- EuNbF6 (space group R-3m): r²SCAN unit cell volume (hexagonal axes, Z = 3) 501.1 Å³, volume per atom 20.88 Å³
- Gd₃CuAg₂O₆ (space group C2/m): r²SCAN volume of the unit cell (24 atoms) 403.9 Å³, volume per atom 16.83 Å³
- TiW2Al2 (space group P4/mbm): HSE12 volume of the unit cell (10 atoms) 152.0 Å³
- ReMoPAs3 (space group Cm): HSE06 volume of the unit cell (Z = 2) 189.8 Å³
- Ra₂LaOsO₆ (space group Fm3̄m): PBEsol (remark: not the ground state) cell volume V (40 atoms) 637.7 Å³
- CdZn₃S₃Se (space group R3m): Stillinger-Weber (force field) cell volume (hexagonal axes) 524.4 Å³, number of formula units Z 3
- rock salt YN (space group Fm3̄m): PET-OMATPES (a learned potential that was trained on r2SCAN), at its own relaxed structure and not DFT's volume of the unit cell (Z = 4) 117.4 Å³
- HfTiN₂O (space group I4mm): PBEsol volume of the unit cell (Z = 2) 155.1 Å³
- MnSc4Se7 (space group Cm): r²SCAN cell volume (Z = 2) 528.5 Å³
- SnWO5 (space group I4mm): PET-OMat-S (machine-learned potential) conventional cell volume (Z = 2) 269.6 Å³
- KPbPu₂Cl₈ (space group Pmmm): r2SCAN+rVV10 unit cell volume (Z = 1) 328.9 Å³
- HfWN (space group P31m): r2SCAN+rVV10 unit cell volume 120.2 Å³, number of atoms in the cell 9, volume per atom 13.36 Å³
- Cu₈AlTa₂₁Se₄₃ (space group P3): r2SCAN+D4 unit cell volume 1718 Å³, number of formula units Z 1
- BeCd₄S₅ (space group I4̄m2): r²SCAN cell volume (20 atoms) 457.3 Å³, volume per atom 22.87 Å³
- Al₂B₆P₂Sb₅As (space group Cm): PET-OMAD-S (machine-learned potential) volume of the unit cell (Z = 2) 571.6 Å³, volume per atom 17.86 Å³
- K3AlH6 (space group Fm-3m): HSE06 conventional cell volume 614.4 Å³, number of formula units Z 4
- CoAgCu₆ (space group P4/mmm): PBE unit cell volume (8 atoms) 100.3 Å³
- Ca₃MnBi₂O₉ (space group P3̄m1): r²SCAN unit cell volume (15 atoms) 206.6 Å³
- CaCo₂SnO₆ (space group R32): LDA unit-cell volume (hexagonal axes, Z = 3) 287.5 Å³
- Zr5Pb2B8 (space group P3m1): r²SCAN unit cell volume 198.8 Å³, number of formula units Z 1, volume per atom 13.25 Å³
- CaAc₂O₄ (space group I4/mmm): r²SCAN unit-cell volume 238.2 Å³, number of atoms in the cell 14, volume per atom 17.01 Å³
- Hg₃(BO₃)₂ (space group R3̄c): r2SCAN+rVV10 cell volume V (hexagonal axes, Z = 6) 874.5 Å³, volume per atom 13.25 Å³
- NaIr2Ga2 (space group P4/nmm): r²SCAN unit-cell volume (10 atoms) 177.4 Å³, volume per atom 17.74 Å³
- Ga4B2As3Sb3 (space group P3m1): PET-OMat-S (machine-learned potential) unit cell volume (Z = 1) 280.5 Å³
- LiAgZnSiO₄ (space group Pc): r²SCAN unit-cell volume 184.3 Å³, number of formula units Z 2, volume per atom 11.52 Å³
- CsNaHfF₆ (space group Pnma): r2SCAN+rVV10 unit cell volume (36 atoms) 621.0 Å³, volume per atom 17.25 Å³
- CdTiTeO₆ (space group P312): B3LYP unit cell volume 114.4 Å³, number of formula units Z 1
- SrCd₂F₆ (space group P3̄1m): HSE06 unit-cell volume (Z = 1) 151.6 Å³, volume per atom 16.85 Å³
- Cs₂PdHg (space group Fm3̄m): r²SCAN unit cell volume (Z = 4) 633.3 Å³
- BiCu₄O₃ (space group P1̄): r2SCAN+rVV10 conventional cell volume 1055 Å³, number of atoms in the cell 80, volume per atom 13.19 Å³
- VIrGe (space group F4̄3m): r2SCAN+rVV10 cell volume V 193.3 Å³, number of atoms in the cell 12
- NbBeC (space group P6̄m2): r²SCAN cell volume V 28.14 Å³, number of formula units Z 1